amorphous W0.49Ni0.3N0.21 by r²SCAN (remark: a learned potential made the glass) -> mass density 14.5 g/cm^3
tetragonal Sr2MgAg3Bi4 (space group P-4m2) by r²SCAN+rVV10 -> DOS at the Fermi level (SOC included) 0.15 per eV per atom